With r²SCAN, we obtain for Ba8In3 (P-1) an energy above hull of 7 meV/atom, a cohesive energy of 2.51 eV/atom, a states at Fermi level of 0.39 per eV per atom, an unenhanced Sommerfeld coefficient of 10.2 mJ/(mol K²) and a density of 4.68 g/cm³.
With r²SCAN, we obtain for Ta5V5Ge6 (Amm2) an energy above hull of 11 meV/atom, a cohesive energy of 5.83 eV/atom, a states at Fermi level of 0.49 per eV per atom, an unenhanced Sommerfeld coefficient of 18.4 mJ/(mol K²), a density of 10.96 g/cm³ and a formation energy with spin-orbit coupling of -0.436 eV/atom.
With r²SCAN, we obtain for La2P3Pd4Zn (P-4m2) an energy above hull of 91 meV/atom, a cohesive energy of 4.61 eV/atom, a states at Fermi level of 0.46 per eV per atom, an unenhanced Sommerfeld coefficient of 10.8 mJ/(mol K²) and a density of 7.91 g/cm³.
Calculations on BiFO4W (C2/m) with r²SCAN yield an isochoric heat capacity (50 K) of 46.2 J/(mol K), an isochoric heat capacity (100 K) of 82.6 J/(mol K), an isochoric heat capacity (200 K) of 120.4 J/(mol K), an isochoric heat capacity (298 K) of 138.6 J/(mol K), an isochoric heat capacity (600 K) of 161.7 J/(mol K) and an isochoric heat capacity (1000 K) of 169.4 J/(mol K).
With r²SCAN, we obtain for Ni4AuSe8 (F-43m) an energy above hull of 45 meV/atom, a cohesive energy of 3.51 eV/atom, a states at Fermi level of 0.63 per eV per atom, an unenhanced Sommerfeld coefficient of 19.2 mJ/(mol K²), a density of 6.76 g/cm³ and a formation energy with spin-orbit coupling of -0.264 eV/atom.
With r²SCAN, we obtain for Al5Ba4 (P63/mmc) a vibrational entropy (50 K) of 56.7 J/(mol K), a vibrational entropy (100 K) of 143.1 J/(mol K), a vibrational entropy (200 K) of 269.1 J/(mol K), a vibrational entropy (298 K) of 352.8 J/(mol K), a vibrational entropy (600 K) of 505.8 J/(mol K) and a vibrational entropy (1000 K) of 619.2 J/(mol K).
Calculations on VW4Mo (P-3m1) with r²SCAN yield an energy above hull of 1 meV/atom, a cohesive energy of 7.10 eV/atom, a states at Fermi level of 0.37 per eV per atom, an unenhanced Sommerfeld coefficient of 5.22 mJ/(mol K²), a density of 15.84 g/cm³ and a formation energy with spin-orbit coupling of -0.064 eV/atom.
With r²SCAN, we obtain for Fe4CoGe2 (R-3m) an energy above hull of 100 meV/atom, a cohesive energy of 4.46 eV/atom, a states at Fermi level of 0.53 per eV per atom, an unenhanced Sommerfeld coefficient of 8.75 mJ/(mol K²) and a density of 8.36 g/cm³.
With r2SCAN+rVV10, we obtain for glassy Ge28S23Se49 (remark: a learned potential made the glass) a vibrational entropy at 300 K of 4.45 k_B per atom and a zero-point energy of 33.2 meV/atom.
Calculations on MoAs (P-6m2) (-2% uniaxial strain along [0001]) with PBEsol+DMFT yield an electronic heat capacity coefficient γ of 2.584 mJ/(mol K²).
With PBEsol+DMFT, we obtain for ZrNi2Si2 (I4/mmm) an electronic heat capacity coefficient γ of 6.500 mJ/(mol K²).
Calculations on H5MnRb3 (I4/mcm) with r²SCAN yield an isochoric heat capacity (50 K) of 71.1 J/(mol K), an isochoric heat capacity (100 K) of 99.9 J/(mol K), an isochoric heat capacity (200 K) of 135.9 J/(mol K), an isochoric heat capacity (298 K) of 159.3 J/(mol K), an isochoric heat capacity (600 K) of 195.3 J/(mol K) and an isochoric heat capacity (1000 K) of 211.5 J/(mol K).